DFT results

tetragonal V5Si3 by DFT-PBE => spin moment of V 0.00 μB